Calculated properties

With r²SCAN, we obtain for SrCa(O2)2 (10-1) (C2) (terminated by 2 O over SrCa) a filled surface-state position with respect to the VB maximum of 0.10 eV and a scalar surface stress ½ Tr f (positive if tensile) of 1.4 N/m.